Calculated properties

[PBEsol] ZnCd₂Se₂Te in I4̄m2, No. 119: conventional cell volume = 335.8 Å³, number of formula units Z = 2
[SCAN] MnP-type palladium monogermanide in Pnma, No. 62: unit cell volume = 126.6 Å³, number of formula units Z = 4
[PBEsol] In₄HgAs₄S in R3m, No. 160: unit-cell volume (hexagonal axes, 30 atoms) = 833.1 Å³
[vdW-DF2] Al₄In₂N₃As₃ in P3m1, No. 156: cell volume V = 233.8 Å³, number of formula units Z = 1, volume per atom = 19.48 Å³
[revPBE] full-Heusler VRu₂Ge: unit cell volume (Z = 4) = 221.4 Å³
[vdW-DF3-opt2] CdMgTe₂ in P4/mmm, No. 123: unit cell volume = 108.2 Å³, number of formula units Z = 1
[mBEEF] Heusler InAu₂Y: unit-cell volume (16 atoms) = 331.7 Å³
[r2SCAN] TlCd₃Zr₃LiB₄ in P3m1, No. 156: volume of the conventional unit cell = 192.8 Å³, number of atoms in the cell = 12
[PET-OMat-S (machine-learned potential)] Mn₃Se₄ in Fd3̄m, No. 227: unit cell volume (56 atoms) = 1246 Å³, volume per atom = 22.25 Å³
[HSE06] Ga₃Mo₃Nb₃Ti₂Sc in Cmm2, No. 35: cell volume V (24 atoms) = 395.3 Å³
[r2SCAN] Al₃KGe₂O₉ in P6₃/mmc, No. 194: volume of the conventional unit cell = 375.3 Å³, number of formula units Z = 2
[PET-OMAD-S (machine-learned potential)] MoW₂Nb in Pm, No. 6: volume of the conventional unit cell = 64.00 Å³, number of atoms in the cell = 4
[r2SCAN] Ni₄Fe₅ in I4/mmm, No. 139: unit-cell volume = 203.8 Å³, number of formula units Z = 2
[MACE-MPA-0 (machine-learned potential)] TmAgGe in P-62m: conventional cell volume (Z = 3) = 182.6 Å³, volume per atom = 20.29 Å³
[MACE-MPA-0 (machine-learned potential)] Rh₂Mo₅Ta in P4̄m2, No. 115: unit-cell volume (Z = 1) = 125.3 Å³
[r2SCAN] Ni₃Sc in P6₃/mmc, No. 194: conventional cell volume = 100.4 Å³, number of formula units Z = 2
[PBEsol+D3(BJ)] trilithium phosphate in P4̄3m, No. 215: volume of the unit cell (8 atoms) = 76.60 Å³, volume per atom = 9.575 Å³
[HSE06] Sc₄CS₃ in I4/mmm, No. 139: cell volume = 263.1 Å³, number of formula units Z = 2
[PBEsol] SnSi₅C₆ in Cm, No. 8: volume of the unit cell (Z = 2) = 268.7 Å³, volume per atom = 11.20 Å³
[r2SCAN+rVV10] IrLa₃Cl₃ in I4₁32, No. 214: unit cell volume (56 atoms) = 1666 Å³
[HISS] Os₂Ca₂Ge₂C in C2/m, No. 12: unit cell volume (Z = 2) = 250.6 Å³, volume per atom = 17.90 Å³
[r2SCAN] Ti3Pt in Pm-3n: cell volume = 126.7 Å³, number of atoms in the cell = 8
[r2SCAN+U] NiGeB₂O₆ in R3̄, No. 148: unit cell volume (hexagonal axes) = 257.4 Å³, number of formula units Z = 3
[r2SCAN] Li8Sn in I4/mmm: volume of the conventional unit cell = 350.5 Å³, number of atoms in the cell = 18
[optB86b-vdW] In₂WZr₃C₂ in P3m1, No. 156: unit-cell volume (8 atoms) = 136.7 Å³
[PBEsol] NbTa₃O₁₀ in Cm, No. 8: unit cell volume = 386.2 Å³, number of formula units Z = 2, volume per atom = 13.79 Å³
[LDA] rubidium fluosilicate in Fm3̄m, No. 225: unit cell volume = 521.1 Å³, number of formula units Z = 4, volume per atom = 14.47 Å³
[r2SCAN+U] MgSc2V2O8 in C2: volume of the conventional unit cell (26 atoms) = 328.4 Å³
[HSE06] Fr₆H₂BrCl₃ in Cm, No. 8: volume of the unit cell = 1054 Å³, number of formula units Z = 2, volume per atom = 43.90 Å³
[revTPSS] BSbO₄ in P3₁21, No. 152: unit cell volume (Z = 3) = 207.5 Å³
[r2SCAN] AlMnCu₂Se₄ in I4̄, No. 82: conventional cell volume (Z = 2) = 351.8 Å³, volume per atom = 21.99 Å³
[LDA] ZnBeS₂ in Pmn2₁, No. 31: unit cell volume (8 atoms) = 128.3 Å³